crystal; space group; method; result
Heusler LiPd₂Ge; Fm3̄m; PW91; unit cell volume (Z = 4) 228.5 Å³
CoRh6Pt; C2/m; r2SCAN; "unit cell volume 218.7 Å³; number of formula units Z 2"
Mg4BeGa4; C2/m; r2SCAN; "unit cell volume 649.8 Å³; number of atoms in the cell 36"
NbIr₂Co; Cmcm; PBEsol; "unit cell volume 219.1 Å³; number of atoms in the cell 16"